Calculated properties

According to PET-OMat-S (machine-learned potential), Sc3RhAu2 [P4/mmm, #123] has a cell volume V (Z = 1) of 112.4 Å³.
At the DFT-r2SCAN level, CuAu3Al2 [Pmn2_1, #31] shows a volume of the unit cell (Z = 2) of 184.8 Å³ and a volume per atom of 15.40 Å³.